First-principles data

Task: estimate the r²SCAN result for Fe2 Gd2 I1 in No. 194.
Answer: R(450 nm) 40 %, R(550 nm) 41 %, R(633 nm) 39 % and R(650 nm) 39 %

Q: What does r²SCAN give for In2 S8 Zn5 in No. 3?
A: The atomic volume is 21.7 Å^3/atom.

Task: estimate the r2SCAN shifted to the HSE06 gap result for Bi1 O6 Rb2 Y2 in No. 12.
Answer: long-wavelength refractive index 1.95, high-frequency dielectric constant 3.81, index of refraction at 589 nm 2.08, zero-frequency electronic birefringence Δn(0) 0.191, Δn at 589 nm 0.264 and direct optical absorption onset E_onset at 1 μm⁻¹ 2.62 eV

Q: What does HSE give for MgSn4Se5 in R-3m (+1% biaxial strain in the (0001) plane, other dimensions held)?
A: The E_strained − E_unstrained is 1.947 meV atom⁻¹ and the mean in-plane stress σ∥ (positive = tensile) is 1.185 GPa.

Q: What does r²SCAN give for V2PdN in R-3m?
A: The atomic volume is 11.6 Å^3/atom.

Q: What does r²SCAN give for rock-salt scandium nitride in No. 225?
A: The density is 4.30 g/cm³, the decomposition energy (negative if stable) is -280 meV atom⁻¹ and the E_coh per atom is 6.59 eV atom⁻¹.
Measurements on ScN (Fm-3m) find a density of 4.2 g/cm³ and a cohesive energy of 6.7 eV per atom (rock-salt).

Q: What does r2SCAN+rVV10 give for Ag3 Ba2 Ni1 Si2 in No. 156?
A: The atomic volume is 23.5 Å^3/atom.

Q: What does r2SCAN shifted to the HSE06 gap give for Ni1 S14 Si2 Y6 in No. 143?
A: The no(589 nm) is 2.62 and the index of refraction along c at a wavelength of 589 nm is 2.61.

Task: estimate the r2SCAN+SOC result for BiSb3Te6 in R3m (remark: The undoped crystal's own electrons and holes change the coefficient by 10 μV/K or more up to 10¹⁹ per cm³ at 300 K, up to 10¹⁹ at 600 K and up to 10²⁰ at 900 K, and the second set's often at heavier doping and lower temperature too. Those values hang on the gap, and on giving electrons and holes the same relaxation time. r2SCAN usually makes a gap too narrow. HSE06 gives these bands a gap of 0.13 eV).
Answer: thermopower of the undoped material at 600 K assuming DOS-proportional scattering -47 μV/K and thermopower of the undoped material at 900 K assuming DOS-proportional scattering -57 μV/K

Q: What does r2SCAN+rVV10 give for F2 Li2 Ni1 O1 in No. 129?
A: The largest local moment is 1.58 Bohr magnetons, the saturation magnetisation μ_0M_s is 0.00 T and the min(E_non-FM) − EFM is -124 meV per magnetic atom.

Q: What does PET-OMAD-S (machine-learned potential) give for Cd1 Mg2 Te4 Zn1 in No. 82?
A: The wavenumber of the lowest-lying optical phonon at the Brillouin zone centre (negative if imaginary) is 44.47 1/cm, the mean κ_lat (T = 300 K) is 5.739 W/m·K, the κph(300 K) perpendicular to the c axis is 5.863 W/m·K, the κL along the c axis at 300 K is 5.491 W/m·K and the average κL at 300 K (isotopically pure) is 5.851 W/m·K.

Q: What does LAK give for Hf1 N3 Nb1 Ti1 in No. 107 (pressure: 3 GPa)?
A: The electronic density of states near the Fermi level (within about 0.2 eV) is 0.308 states/eV per atom.